monoclinic Bi2TeSe5 in P21/m was studied in r²SCAN+D4, where its cell volume equals 521.1 Å³, its number of atoms in the cell equals 16 and its volume per atom equals 32.57 Å³. Ga5AlN6 in Cmmm was studied in GGA-PBEsol, where its cell volume (24 atoms) equals 221.2 Å³.